r²SCAN with HSE06 band edges gives N_Sb in AlHf2Pd2Sb in No. 122 (remark: further charges may be stable) an unpaired electron number in the q = -1 state of 1. r²SCAN with HSE06 band edges gives Al_Mg in CuGaMg2S4 in No. 121 (remark: further charges may be stable) an unpaired electron number in the q = +1 state of 0.00 and an unpaired electron number in the q = 0 state of 1. r²SCAN with HSE06 band edges gives V_O in O6Sr3W in No. 14 (4e (0.39, 0.05, 0.28)) (remark: further charges may be stable; From another starting structure this defect rearranged the whole cell, so a lower form exists, its energies are upper limits, and its levels may be wrong) an unpaired electron number in the q = +2 state of 0.00 and an unpaired electron number in the q = +1 state of 1. r²SCAN with HSE06 band edges gives B vacancy in B6P in R-3m (site 18h at 0.1 0.9 0.38) an unpaired electron number in the q = +2 state of 1, an unpaired electron number in the q = +1 state of 0.00, an unpaired electron number in the q = 0 state of 1, an unpaired electron number in the q = -1 state of 0.00 and an unpaired electron number in the q = -2 state of 1. r²SCAN with HSE06 band edges predicts that S vacancy in Ca3SeS2 in P-3m1 (remark: further charges may be stable) has an unpaired electron number in the q = +2 state of 0.00, an unpaired electron number in the q = +1 state of 1 and an unpaired electron number in the q = 0 state of 0.00. r²SCAN+rVV10 with HSE06 band edges predicts that Mn_Ga in As4Ga4HgSe in No. 160 (position 3a, x/a = 0, y/b = 0, z/c = 0.8) has an unpaired electron number in the q = 0 state of 4 and an unpaired electron number in the q = -1 state of 5. r²SCAN+rVV10 with HSE06 band edges gives a vanadium atom occupying a Sn lattice site in Mg4Se6Sn in No. 9 an unpaired electron number in the q = +1 state of 0.00, an unpaired electron number in the q = 0 state of 1 and an unpaired electron number in the q = -1 state of 2. r²SCAN with HSE06 band edges predicts that N_i in N5Si3Y in No. 19 has an unpaired electron number in the q = +1 state of 0.00, an unpaired electron number in the q = 0 state of 1, an unpaired electron number in the q = -1 state of 0.00 and an unpaired electron number in the q = -3 state of 0.00. r²SCAN with HSE06 band edges predicts that Si_As in As2Zn in No. 96 (8b (0.17, 0.69, 0.45)) has an unpaired electron number in the q = 0 state of 1 and an unpaired electron number in the q = -1 state of 0.00. r²SCAN with HSE06 band edges predicts that Al_i in rhombohedral Al4C3 (remark: further charges may be stable) has an unpaired electron number in the q = +3 state of 0.00, an unpaired electron number in the q = +2 state of 1 and an unpaired electron number in the q = +1 state of 0.00. r²SCAN with HSE06 band edges gives Mn_Mg in Mg3O6W in No. 148 (remark: further charges may be stable) an unpaired electron number in the q = +2 state of 3, an unpaired electron number in the q = +1 state of 4 and an unpaired electron number in the q = 0 state of 5. r²SCAN with HSE06 band edges predicts that Nb on Cu's site in sulvanite Cu3NbS4 in P-43m has an unpaired electron number in the q = +2 state of 0.00, an unpaired electron number in the q = +1 state of 1 and an unpaired electron number in the q = -1 state of 1. r²SCAN with HSE06 band edges predicts that interstitial Na in Na4AgF5 in Immm (remark: further charges may be stable) has an unpaired electron number in the q = +1 state of 0.00 and an unpaired electron number in the q = 0 state of 1. r²SCAN+rVV10 with HSE06 band edges gives Sn_In in Ba3BrInSe4 in No. 140 an unpaired electron number in the q = +1 state of 0.00, an unpaired electron number in the q = 0 state of 1 and an unpaired electron number in the q = -1 state of 0.00. r²SCAN with HSE06 band edges gives S_i in alpha-FSY (remark: further charges may be stable) an unpaired electron number in the q = +4 state of 0.00, an unpaired electron number in the q = +3 state of 1, an unpaired electron number in the q = +2 state of 0.00, an unpaired electron number in the q = +1 state of 1 and an unpaired electron number in the q = 0 state of 0.00. r²SCAN with HSE06 band edges predicts that Li on Ca's site in CaF2 in Fm-3m has an unpaired electron number in the q = +1 state of 0.00, an unpaired electron number in the q = 0 state of 1 and an unpaired electron number in the q = -1 state of 0.00. r²SCAN with HSE06 band edges predicts that Sr_La in GaLaO5Sr2 in No. 69 has an unpaired electron number in the q = +1 state of 0.00, an unpaired electron number in the q = 0 state of 1 and an unpaired electron number in the q = -1 state of 0.00. r²SCAN with HSE06 band edges predicts that Cl_O in Ca2INaO6 in No. 14 (4e (0.26, 0.73, 0.43)) has an unpaired electron number in the q = +1 state of 0.00, an unpaired electron number in the q = 0 state of 1 and an unpaired electron number in the q = -1 state of 0.00. r²SCAN with HSE06 band edges gives P_Si in FO17Pr5Se3Si2 in No. 2 (2i site at (0.12, 0.72, 0.38)) an unpaired electron number in the q = +1 state of 0.00, an unpaired electron number in the q = 0 state of 1 and an unpaired electron number in the q = -1 state of 0.00. r²SCAN with HSE06 band edges predicts that O_i in anatase O2Ti (remark: further charges may be stable) has an unpaired electron number in the q = +3 state of 1, an unpaired electron number in the q = 0 state of 0.00 and an unpaired electron number in the q = -2 state of 0.00. r²SCAN with HSE06 band edges gives Li_Zn in CaO2Zn in No. 33 an unpaired electron number in the q = +1 state of 0.00, an unpaired electron number in the q = 0 state of 1 and an unpaired electron number in the q = -1 state of 0.00. r²SCAN+rVV10 with HSE06 band edges gives Mg_In in InLiMg2Se4 in No. 31 (remark: further charges may be stable) an unpaired electron number in the q = 0 state of 1 and an unpaired electron number in the q = -1 state of 0.00. r²SCAN+rVV10 with HSE06 band edges predicts that Cr_In in InP has an unpaired electron number in the q = +1 state of 2, an unpaired electron number in the q = 0 state of 3 and an unpaired electron number in the q = -1 state of 4. r²SCAN+rVV10 with HSE06 band edges gives F_Se in Ba2Se2Te in No. 139 an unpaired electron number in the q = +1 state of 0.00, an unpaired electron number in the q = 0 state of 1 and an unpaired electron number in the q = -1 state of 0.00.